Calculated properties

tetragonal C10H6Cl6CoN2 (P-4b2, #117) / r²SCAN+rVV10 / phonon entropy at 50 K 48 J/(mol K) / phonon entropy at 100 K 130 J/(mol K) / phonon entropy at 200 K 270 J/(mol K) / phonon entropy at 298 K 382 J/(mol K) / phonon entropy at 600 K 650 J/(mol K) / phonon entropy at 1000 K 900 J/(mol K)
hexagonal Co3Ni (P63/mmc, #194) / r²SCAN, harmonic, at constant volume / harmonic vibrational heat capacity at 298 K calculated with r2SCAN 90.8 J/(mol K)
cubic MgTiIrGa (F-43m, #216) / r2SCAN / phonon entropy at 50 K 9.6 J/(mol K) / phonon entropy at 100 K 35.2 J/(mol K) / phonon entropy at 200 K 82.8 J/(mol K) / phonon entropy at 298 K 117.6 J/(mol K) / phonon entropy at 600 K 183.6 J/(mol K) / phonon entropy at 1000 K 234.0 J/(mol K)
MoB-type tungsten monoboride (WB) / r2SCAN / CV,m at 50 K 6.2 J/(mol K) / CV,m at 100 K 17.2 J/(mol K) / CV,m at 200 K 29.4 J/(mol K) / CV,m at 298 K 37.2 J/(mol K) / CV,m at 600 K 45.8 J/(mol K) / CV,m at 1000 K 48.4 J/(mol K) [observed: heat capacity = 33.52 J/(mol K) (298.16 K)]
orthorhombic dichromium carbide (Cr2C) (Pnma, #62) / r2SCAN / energy above hull (E_hull) 51 meV atom⁻¹ / energy of cohesion 4.82 eV atom⁻¹ / density of states at the Fermi energy 0.68 per eV per atom / Sommerfeld parameter γ from the bare DOS at EF 4.83 mJ/(mol K²) / ρ 6.41 g/cm³
monoclinic NbV8Al2 (C2/m, #12) / r2SCAN / energy above hull (E_hull) 125 meV atom⁻¹ / energy of cohesion 4.73 eV atom⁻¹ / density of states at the Fermi energy 0.86 per eV per atom / Sommerfeld parameter γ from the bare DOS at EF 22.3 mJ/(mol K²) / ρ 5.82 g/cm³
LiPtNiGa (F-43m) / PBEsol+DMFT / γel 5.900 mJ/(mol K²)
triclinic NaClO4·2H2O (P-1, #2) / r²SCAN+rVV10 / CV,m at 50 K 47 J/(mol K) / CV,m at 100 K 89 J/(mol K) / CV,m at 200 K 144 J/(mol K) / CV,m at 298 K 178 J/(mol K) / CV,m at 600 K 228 J/(mol K) / CV,m at 1000 K 253 J/(mol K)
tetragonal CrFe2Al (P4/mmm, #123), (110) surface, 3.9 Å film / PBEsol+DMFT / γel 38.276 mJ/(mol K²)
Sc7GeS5 (Cmcm) / r²SCAN, harmonic / band-edge frequency ratio f_upper/f_lower of the first phononic bandgap calculated with r2SCAN (1 if no gap exists) 1.09 / zero-point energy (r2SCAN) 40.8 meV atom⁻¹ / vibrational entropy S_vib at 298 K (r2SCAN) 352 J/(mol K)
Cs4FeO3 (P-1) / r²SCAN+U+rVV10 / phonon entropy at 50 K 66.4 J/(mol K) / phonon entropy at 100 K 147.2 J/(mol K) / phonon entropy at 200 K 255.2 J/(mol K) / phonon entropy at 298 K 326.4 J/(mol K) / phonon entropy at 600 K 459.2 J/(mol K) / phonon entropy at 1000 K 560.0 J/(mol K)
tetragonal Co4CuAg (P4/mmm, #123) / PBEsol+DMFT / γel 169.08 mJ/(mol K²)
hexagonal LaRh6P4 (P-6m2, #187) / r2SCAN / energy above hull (E_hull) 79 meV atom⁻¹ / energy of cohesion 5.50 eV atom⁻¹ / density of states at the Fermi energy 0.45 per eV per atom / Sommerfeld parameter γ from the bare DOS at EF 11.7 mJ/(mol K²) / ρ 9.13 g/cm³
TaNbWMo (F-43m) / r2SCAN / energy above hull (E_hull) 19 meV atom⁻¹ / energy of cohesion 7.11 eV atom⁻¹ / density of states at the Fermi energy 0.59 per eV per atom / Sommerfeld parameter γ from the bare DOS at EF 5.60 mJ/(mol K²) / ρ 13.74 g/cm³ / formation energy with SOC -0.109 eV atom⁻¹ [observed: TaNbWMo (bcc, Im-3m): density = 13.75 g/cm³ (as-cast, near-equiatomic)]
rhombohedral Ta2VMo2 (R-3m, #166) / PBEsol+DMFT / γel 10.620 mJ/(mol K²)
monoclinic BaSr5Ag (P21/m, #11) / r2SCAN / energy above hull (E_hull) 56 meV atom⁻¹ / energy of cohesion 2.02 eV atom⁻¹ / density of states at the Fermi energy 0.90 per eV per atom / Sommerfeld parameter γ from the bare DOS at EF 14.77 mJ/(mol K²) / ρ 3.17 g/cm³
triclinic PtCu4Ni2 (P-1, #2) / PBEsol+DMFT / γel 18.347 mJ/(mol K²)
tetragonal Mo2Ir3Zn (P4/mmm, #123) / r2SCAN / energy above hull (E_hull) 13 meV atom⁻¹ / energy of cohesion 6.01 eV atom⁻¹ / density of states at the Fermi energy 0.49 per eV per atom / Sommerfeld parameter γ from the bare DOS at EF 6.90 mJ/(mol K²) / ρ 16.03 g/cm³ / formation energy with SOC -0.315 eV atom⁻¹
monoclinic NiAsTe (P21/c, #14) / r2SCAN / energy above hull (E_hull) 47 meV atom⁻¹ / energy of cohesion 3.47 eV atom⁻¹ / density of states at the Fermi energy 0.57 per eV per atom / Sommerfeld parameter γ from the bare DOS at EF 4.02 mJ/(mol K²) / ρ 7.43 g/cm³ / formation energy with SOC -0.201 eV atom⁻¹
hexagonal LaAuSb (P63/mmc, #194) / r²SCAN+rVV10 / phonon entropy at 50 K 25.2 J/(mol K) / phonon entropy at 100 K 61.5 J/(mol K) / phonon entropy at 200 K 108.6 J/(mol K) / phonon entropy at 298 K 137.4 J/(mol K) / phonon entropy at 600 K 189.3 J/(mol K) / phonon entropy at 1000 K 227.4 J/(mol K)
monoclinic CsAgPSe3 (P21/c, #14) / r²SCAN+rVV10 / CV,m at 50 K 71.4 J/(mol K) / CV,m at 100 K 105.6 J/(mol K) / CV,m at 200 K 130.8 J/(mol K) / CV,m at 298 K 139.8 J/(mol K) / CV,m at 600 K 147.0 J/(mol K) / CV,m at 1000 K 148.8 J/(mol K)
tetragonal EuCd11 (I41/amd, #141) / r2SCAN / energy above hull (E_hull) 12 meV atom⁻¹ / energy of cohesion 1.32 eV atom⁻¹ / density of states at the Fermi energy 0.23 per eV per atom / Sommerfeld parameter γ from the bare DOS at EF 6.5 mJ/(mol K²) / ρ 8.43 g/cm³
tetragonal Y2Ir5GeB2 (P4/mbm, #127) / r2SCAN / energy above hull (E_hull) 78 meV atom⁻¹ / energy of cohesion 6.75 eV atom⁻¹ / density of states at the Fermi energy 0.24 per eV per atom / Sommerfeld parameter γ from the bare DOS at EF 5.6 mJ/(mol K²) / ρ 14.24 g/cm³ / formation energy with SOC -0.715 eV atom⁻¹
tetragonal V2MnFe (P4/mmm, #123) / r2SCAN / energy above hull (E_hull) 14 meV atom⁻¹ / energy of cohesion 4.46 eV atom⁻¹ / density of states at the Fermi energy 0.40 per eV per atom / Sommerfeld parameter γ from the bare DOS at EF 3.80 mJ/(mol K²) / ρ 6.67 g/cm³